1. Y2SiO5 (P21/c), interstitial H, in the growth that favours it most: r2SCAN with HSE06 band edges formation energy in the +1 charge state with the Fermi level at the valence band maximum -2.01 eV, formation energy in the -1 charge state with the Fermi level at the valence band maximum 6.30 eV, formation energy in the -2 charge state with the Fermi level at the valence band maximum 13.17 eV
2. Ti2Nd2O5S2 (#139), magnesium-on-neodymium substitution, at the chemical potential limit most favorable to the defect: r2SCAN with HSE06 band edges (remark: further charges may be stable) formation energy in the 0 charge state with the Fermi level at the valence band maximum 2.23 eV, formation energy in the -1 charge state with the Fermi level at the valence band maximum 2.51 eV
3. PtMgSr3O6 (#167), lithium-on-magnesium substitution, at the chemical potential limit most favorable to the defect: r2SCAN with HSE06 band edges (remark: further charges may be stable) formation energy in the -1 charge state with the Fermi level at the valence band maximum 1.25 eV
4. Be2TeSe (I-42d), interstitial Te, in the growth that favours it most: r2SCAN with HSE06 band edges formation energy in the +2 charge state with the Fermi level at the valence band maximum 3.49 eV, formation energy in the +1 charge state with the Fermi level at the valence band maximum 3.90 eV
5. lithium niobite (NbLiO2), hydrogen interstitial, at the chemical potential limit most favorable to the defect: r2SCAN with HSE06 band edges formation energy in the +1 charge state with the Fermi level at the valence band maximum 1.77 eV, formation energy in the 0 charge state with the Fermi level at the valence band maximum 3.28 eV, formation energy in the -1 charge state with the Fermi level at the valence band maximum 5.33 eV
6. MgCu2SiSe3S (#8), nitrogen-on-selenium substitution, 4b (0.12 0.23 0.74), allowed μ_i giving the lowest defect E_form: r2SCAN with HSE06 band edges (remark: further charges may be stable) formation energy in the 0 charge state with the Fermi level at the valence band maximum 2.76 eV, formation energy in the -1 charge state with the Fermi level at the valence band maximum 3.27 eV
7. InSe3 (#1), bromine-on-selenium substitution, under growth conditions most conducive to the defect, on the 1a site at (0.56, 0.9, 0.86): r2SCAN+rVV10 with HSE06 band edges formation energy in the +1 charge state with the Fermi level at the valence band maximum 0.49 eV, formation energy in the 0 charge state with the Fermi level at the valence band maximum 1.59 eV, formation energy in the -1 charge state with the Fermi level at the valence band maximum 2.37 eV
8. CaSnB2O6 (#148), fluorine-on-oxygen substitution, at the chemical potential limit most favorable to the defect: r2SCAN with HSE06 band edges formation energy in the +1 charge state with the Fermi level at the valence band maximum -2.00 eV, formation energy in the 0 charge state with the Fermi level at the valence band maximum 2.52 eV, formation energy in the -1 charge state with the Fermi level at the valence band maximum 6.74 eV
9. chalcopyrite Ga2AsP, antisite arsenic on the gallium sublattice, at the chemical potential limit most favorable to the defect: r2SCAN with HSE06 band edges formation energy in the -4 charge state with the Fermi level at the valence band maximum 10.65 eV
10. orthorhombic perovskite CoYO3, nitrogen-on-oxygen substitution, 8d (0.2, 0.55, 0.69), μ_i fixed by the compound's decomposition products: r2SCAN with HSE06 band edges formation energy in the 0 charge state with the Fermi level at the valence band maximum 3.94 eV, formation energy in the -1 charge state with the Fermi level at the valence band maximum 6.57 eV
11. NaAuI4O12 (#1), missing sodium atom, assuming phase equilibrium with the bulk decomposition products: r2SCAN with HSE06 band edges formation energy in the +1 charge state with the Fermi level at the valence band maximum 1.54 eV, formation energy in the 0 charge state with the Fermi level at the valence band maximum 1.82 eV, formation energy in the -1 charge state with the Fermi level at the valence band maximum 2.90 eV
12. nowackiite (Zn3Cu6As4S12), antisite copper on the zinc sublattice, at the chemical potential limit most favorable to the defect: r2SCAN with HSE06 band edges (remark: further charges may be stable) formation energy in the 0 charge state with the Fermi level at the valence band maximum 0.22 eV, formation energy in the -1 charge state with the Fermi level at the valence band maximum 0.28 eV
13. In2(CN2)3 (R-3c), Zn on In's site, in equilibrium with the phases into which the crystal would decompose: r2SCAN with HSE06 band edges (remark: further charges may be stable) formation energy in the 0 charge state with the Fermi level at the valence band maximum 2.22 eV, formation energy in the -1 charge state with the Fermi level at the valence band maximum 3.12 eV
14. wurtzite-derived BeSiN2, aluminum-on-beryllium substitution, at the chemical potential limit most favorable to the defect: r2SCAN with HSE06 band edges (remark: further charges may be stable) formation energy in the +1 charge state with the Fermi level at the valence band maximum -2.88 eV, formation energy in the 0 charge state with the Fermi level at the valence band maximum 2.81 eV, formation energy in the -1 charge state with the Fermi level at the valence band maximum 8.46 eV
15. BaGaSnH (P3m1), La on Ba's site, in equilibrium with the phases into which the crystal would decompose: r2SCAN with HSE06 band edges formation energy in the +1 charge state with the Fermi level at the valence band maximum 0.21 eV, formation energy in the 0 charge state with the Fermi level at the valence band maximum 1.03 eV
16. MgGeN2 (#122), oxygen-on-nitrogen substitution, assuming phase equilibrium with the bulk decomposition products: r2SCAN with HSE06 band edges (remark: further charges may be stable) formation energy in the +1 charge state with the Fermi level at the valence band maximum -0.62 eV, formation energy in the -1 charge state with the Fermi level at the valence band maximum 6.99 eV
17. Cd2HgS3 (#36), hydrogen interstitial, at the chemical potential limit most favorable to the defect: r2SCAN+rVV10 with HSE06 band edges formation energy in the +1 charge state with the Fermi level at the valence band maximum 0.02 eV, formation energy in the 0 charge state with the Fermi level at the valence band maximum 1.62 eV, formation energy in the -1 charge state with the Fermi level at the valence band maximum 3.91 eV
18. CuBi2KS4 (#36), nitrogen-on-sulfur substitution, under growth conditions most conducive to the defect, on the 4a site at (0, 0.27, 0.64): r2SCAN with HSE06 band edges (remark: further charges may be stable) formation energy in the +1 charge state with the Fermi level at the valence band maximum 3.70 eV, formation energy in the 0 charge state with the Fermi level at the valence band maximum 3.57 eV, formation energy in the -1 charge state with the Fermi level at the valence band maximum 3.78 eV
19. CdHgSeS (#160), promethium-on-mercury substitution, at the chemical potential limit most favorable to the defect: r2SCAN+rVV10 with HSE06 band edges formation energy in the +1 charge state with the Fermi level at the valence band maximum 0.76 eV, formation energy in the 0 charge state with the Fermi level at the valence band maximum 1.45 eV
20. Bi2O2Se (#15), selenium self-interstitial, at the chemical potential limit most favorable to the defect: r2SCAN+rVV10 with HSE06 band edges (remark: further charges may be stable) formation energy in the 0 charge state with the Fermi level at the valence band maximum 1.63 eV, formation energy in the -1 charge state with the Fermi level at the valence band maximum 3.27 eV
21. Na3BP2 (P21/c), O on P's site, site 4e at 0.0 0.72 0.36, in the growth that favours it most: r2SCAN with HSE06 band edges formation energy in the +1 charge state with the Fermi level at the valence band maximum -0.53 eV, formation energy in the -1 charge state with the Fermi level at the valence band maximum 3.64 eV
22. SbAs3Se6 (#11), missing antimony atom, at the chemical potential limit most favorable to the defect: r2SCAN+rVV10 with HSE06 band edges formation energy in the +1 charge state with the Fermi level at the valence band maximum 0.44 eV, formation energy in the -1 charge state with the Fermi level at the valence band maximum 1.11 eV, formation energy in the -3 charge state with the Fermi level at the valence band maximum 1.53 eV
23. CdZn4S5 (P3m1), S on Cd's site, site 1a at 0 0 0, in the growth that favours it most: r2SCAN with HSE06 band edges (remark: further charges may be stable) formation energy in the +2 charge state with the Fermi level at the valence band maximum 0.66 eV, formation energy in the +1 charge state with the Fermi level at the valence band maximum 0.89 eV, formation energy in the 0 charge state with the Fermi level at the valence band maximum 1.61 eV
24. NbLaNaKO5 (#129), nitrogen-on-oxygen substitution, growth environment most conducive to this defect, lattice site 2c (0.25, 0.25, 0.97): r2SCAN with HSE06 band edges formation energy in the +2 charge state with the Fermi level at the valence band maximum -1.27 eV, formation energy in the 0 charge state with the Fermi level at the valence band maximum 2.12 eV, formation energy in the -1 charge state with the Fermi level at the valence band maximum 3.95 eV